Calculated properties

yttrium tantalate (YTaO₄) (space group P-4m2); DFT-PBE; volume of the unit cell (Z = 1): 69.84 Å³; volume per atom: 11.64 Å³
VTiCN (space group R3m); r2SCAN+rVV10; conventional cell volume (hexagonal axes, 12 atoms): 110.5 Å³; volume per atom: 9.205 Å³